Simulation summary

NaAg₃ZrSe₂S₂ (#35) by r2SCAN+SOC → volume of the unit cell (18 atoms) 477.2 Å³
Ti7GeO16 (P1) by r2SCANh → unit cell volume (24 atoms) 252.0 Å³
AgCuAl₂Te₄ (#121) by r2SCAN+rVV10 → volume of the unit cell 456.7 Å³, number of formula units Z 2
UGaSi (#74) by r2SCAN → unit cell volume (Z = 4) 241.8 Å³
SiO2 (Fddd) by optB86b-vdW → cell volume V 665.4 Å³, number of formula units Z 16
Ba₄LiZn (#123) by HSE06 → unit cell volume 288.6 Å³, number of formula units Z 1
Ta8Ni33Te8 (P4mm) by r2SCAN → unit cell volume 719.3 Å³, number of atoms in the cell 49, volume per atom 14.68 Å³
Zr₂Cu₂SiGeAs₂ (#115) by r2SCAN → unit cell volume 131.4 Å³, number of formula units Z 1
CuPt-ordered InAlP₂ (#160) by PET-OMat-S (machine-learned potential) → cell volume V (hexagonal axes, 12 atoms) 282.0 Å³, volume per atom 23.50 Å³
Ca₂Ni₃RhP₄ (#115) by r2SCAN → cell volume (Z = 1) 147.0 Å³, volume per atom 14.70 Å³
Sr₂H₂ClBr (#99) by AM05 → unit cell volume 122.9 Å³, number of formula units Z 1, volume per atom 20.49 Å³
HfTi₂SiO₈ (#47) by PBEsol → conventional cell volume 124.1 Å³, number of atoms in the cell 12, volume per atom 10.34 Å³
CaCu (#194) by SevenNet-l3i5 (machine-learned potential) → cell volume V (Z = 4) 218.0 Å³
SmPd2Au3 (C2221) by r2SCAN → cell volume 448.6 Å³, number of atoms in the cell 24
Zr₂SSeTe₂ (#160) by rVV10 → unit cell volume (hexagonal axes) 502.5 Å³, number of formula units Z 3
Zr₂Si₂SbTe (#99) by r2SCAN → unit cell volume (6 atoms) 124.0 Å³
Hf₂CN (#123) by r2SCAN → unit-cell volume 48.12 Å³, number of atoms in the cell 4, volume per atom 12.03 Å³
In₂Ga₃As₅ (#44) by WC → conventional cell volume 507.8 Å³, number of formula units Z 2
CaOSe (#215) by optB86b-vdW → unit cell volume (Z = 4) 242.2 Å³
Sr₃HgSb₂O₉ (#164) by PET-OMat-S (machine-learned potential) → unit cell volume (Z = 1) 219.9 Å³, volume per atom 14.66 Å³
YAgSn2S4 (P2/m) by BEEF-vdW → conventional cell volume 192.1 Å³, number of formula units Z 1
ZrAgPb (#139) by r2SCAN → cell volume (12 atoms) 266.2 Å³
ScInCS (#10) by PET-MAD-S 1.6 (machine-learned potential) → conventional cell volume (8 atoms) 127.8 Å³
Ba₃As₂ (#167) by r2SCAN+rVV10 → cell volume V (hexagonal axes) 1301 Å³, number of atoms in the cell 30, volume per atom 43.37 Å³
ZnSiN2 (P3m1) by PBE → unit cell volume (4 atoms) 43.10 Å³
Cs₃SeF (#221) by r2SCAN+rVV10 → conventional cell volume 179.9 Å³, number of formula units Z 1
collapsed tetragonal CaFe₂As₂ by TPSS → unit cell volume 162.2 Å³, number of formula units Z 2
Mn₂V₃O₈ (#148) by r2SCAN+U → cell volume V (hexagonal axes) 447.7 Å³, number of atoms in the cell 39, volume per atom 11.48 Å³
CsPbIBr2 (P4/mmm) by r2SCAN+rVV10 → cell volume (Z = 1) 217.7 Å³
HfPtS₄ (#10) by r2SCAN+D3(BJ) → volume of the conventional unit cell (Z = 1) 122.9 Å³
Ti₄AgAl₅ (#123) by EAM (force field) → unit-cell volume 173.6 Å³, number of atoms in the cell 10, volume per atom 17.36 Å³
MgFe4O7 (C2/c) by HSE06 → conventional cell volume 614.4 Å³, number of formula units Z 4